DFT results

## FeH2Na2O6P2 (Pnma)
r2SCAN+U results
EFG Vzz (Fe): 20.7 ×10²¹ V/m²
quadrupole asymmetry parameter for iron: 0.04

## Mg5Rh2Pt (Pbam)
r²SCAN results
EFG Vzz (Rh): 1.02 ×10²¹ V/m²

## Tl2NpCl4F2 (C2/m)
r2SCAN+rVV10 results
EFG Vzz (F): 4.33 ×10²¹ V/m²
quadrupole asymmetry parameter for fluorine: 0.25

## BaCrNa2O4 (I-42m)
r2SCAN+U results
EFG Vzz (Na): 2.54 ×10²¹ V/m²
quadrupole asymmetry parameter for sodium: 0.00
unsigned quadrupole coupling constant (QCC) of Na: 6.40 MHz
position of the highest-frequency peak in the sodium NQR spectrum: 3.20 MHz
EFG Vzz (Ba): -6.48 ×10²¹ V/m²
quadrupole asymmetry parameter for barium: 0.00